DFT results

rVV10 run on 1T-SnSe2 (P-3m1), at 1 GPa finished: lowest optical phonon at the zone centre (negative if imaginary) = 123.9 cm⁻¹
PBEsol run on L12 Mn3Ge (Pm-3m), +2.4% uniaxial strain along [001], other dimensions held finished: lowest optical phonon at the zone centre (negative if imaginary) = 177.1 cm⁻¹
optB88-vdW run on Ca2SnTe3 (P-3m1) finished: lowest optical phonon at the zone centre (negative if imaginary) = 51.45 cm⁻¹
HSE12 run on LaYGaAl (F-43m, cubic) finished: lowest optical phonon at the zone centre (negative if imaginary) = 139.2 cm⁻¹
PET-OMat-S (machine-learned potential) run on CoPtBr6 (R-3) finished: lowest optical phonon at the zone centre (negative if imaginary) = 48.95 cm⁻¹
PET-OMAD-S (machine-learned potential) run on Cs2PtS2 (Immm) finished: lowest optical phonon at the zone centre (negative if imaginary) = 51.90 cm⁻¹, mean lattice thermal conductivity at 300 K = 2.600 W/(m K), mean lattice thermal conductivity at 300 K with a single isotope of each element = 2.613 W/(m K)
PBEsol run on Ti3SbGa2N2 (P3m1, trigonal) finished: lowest optical phonon at the zone centre (negative if imaginary) = -57.76 cm⁻¹
GFN1-xTB (tight binding) run on GeSi5C2 (Amm2) finished: lowest optical phonon at the zone centre (negative if imaginary) = 67.69 cm⁻¹
r2SCAN run on Sb2O2S (C2/c) finished: lowest optical phonon at the zone centre (negative if imaginary) = -86.65 cm⁻¹, mean electronic relative permittivity = 6.993, long-wavelength refractive index (mean over directions) = 2.644
EAM (force field) run on Ta2AlCo5 (C222, orthorhombic), [100] axis strained uniaxially by +2.4% finished: lowest optical phonon at the zone centre (negative if imaginary) = 62.33 cm⁻¹
r2SCAN run on AgSnGaF6 (P312, trigonal) finished: lowest optical phonon at the zone centre (negative if imaginary) = -55.64 cm⁻¹, mean electronic relative permittivity = 2.912, long-wavelength refractive index (mean over directions) = 1.706, birefringence (extraordinary less ordinary index) = -0.015
r2SCAN run on AgCuCdSnTe4 (I-4, tetragonal) finished: lowest optical phonon at the zone centre (negative if imaginary) = 34.24 cm⁻¹
PET-MAD-S 1.6 (machine-learned potential) run on Li5AgH4At2 (C222, orthorhombic) finished: lowest optical phonon at the zone centre (negative if imaginary) = -149.9 cm⁻¹
r2SCAN run on KAsF4 (C2) finished: lowest optical phonon at the zone centre (negative if imaginary) = 90.59 cm⁻¹, mean electronic relative permittivity = 2.141, long-wavelength refractive index (mean over directions) = 1.463
HSE06 run on SrCaMgPAs (Cmc2_1, orthorhombic), under an applied pressure of 1.5 GPa finished: lowest optical phonon at the zone centre (negative if imaginary) = 83.60 cm⁻¹
r2SCAN run on Co2ZrGe2 (I4/mmm), +0.8% biaxial strain in the (110) plane finished: lowest optical phonon at the zone centre (negative if imaginary) = 134.7 cm⁻¹
SevenNet-l3i5 (machine-learned potential) run on MgLaCo2P2 (P-3m1, trigonal) finished: lowest optical phonon at the zone centre (negative if imaginary) = 89.92 cm⁻¹
PET-MAD-S 1.6+D3(BJ) (machine-learned potential) run on FrKCl2 (R-3m, rhombohedral) finished: lowest optical phonon at the zone centre (negative if imaginary) = 49.47 cm⁻¹
PET-OMat-S (machine-learned potential) run on SrAu2AlSn (Imm2, orthorhombic) finished: lowest optical phonon at the zone centre (negative if imaginary) = 44.24 cm⁻¹
r2SCAN run on Ba3SnS4O (R3m, rhombohedral) finished: lowest optical phonon at the zone centre (negative if imaginary) = 43.43 cm⁻¹
r2SCAN run on In3Al2P5 (Imm2) finished: lowest optical phonon at the zone centre (negative if imaginary) = 62.06 cm⁻¹, mean lattice thermal conductivity at 300 K = 27.09 W/(m K), mean lattice thermal conductivity at 300 K with a single isotope of each element = 27.16 W/(m K)
PET-OMat-S (machine-learned potential) run on SrSnTeO6 (P312) finished: lowest optical phonon at the zone centre (negative if imaginary) = 119.0 cm⁻¹
SevenNet-0 (machine-learned potential) run on MgTaIrZn (F-43m) finished: lowest optical phonon at the zone centre (negative if imaginary) = 45.56 cm⁻¹
r2SCAN run on HZO (Pc, monoclinic), +1% equibiaxial strain in (001) finished: lowest optical phonon at the zone centre (negative if imaginary) = 121.2 cm⁻¹, mean electronic relative permittivity = 4.874, long-wavelength refractive index (mean over directions) = 2.208
r2SCAN run on CoNiAg (I4mm, tetragonal) finished: lowest optical phonon at the zone centre (negative if imaginary) = 112.3 cm⁻¹
PBEsol run on ZnCdSSe (Cm, monoclinic), -0.5% equibiaxial strain in (001) finished: lowest optical phonon at the zone centre (negative if imaginary) = 39.58 cm⁻¹
HSE06+D3 run on sulfur (Cmme, orthorhombic), under an applied pressure of 2 GPa finished: lowest optical phonon at the zone centre (negative if imaginary) = 74.22 cm⁻¹
MACE-MPA-0 (machine-learned potential) run on Pt2Al3 (R-3m, rhombohedral) finished: lowest optical phonon at the zone centre (negative if imaginary) = 46.47 cm⁻¹
PET-OMat-S (machine-learned potential) run on Au5AgSb (P4/mmm, tetragonal) finished: lowest optical phonon at the zone centre (negative if imaginary) = 39.21 cm⁻¹
PBEsol run on tantalum monoxide (R-3m, rhombohedral), with the lattice vectors of VO finished: lowest optical phonon at the zone centre (negative if imaginary) = 449.5 cm⁻¹
PBEsol run on Cd3Sn3S2Se4 (P-3m1, trigonal) finished: lowest optical phonon at the zone centre (negative if imaginary) = 37.76 cm⁻¹
BEEF-vdW run on MoCo (P4/mmm) finished: lowest optical phonon at the zone centre (negative if imaginary) = 173.4 cm⁻¹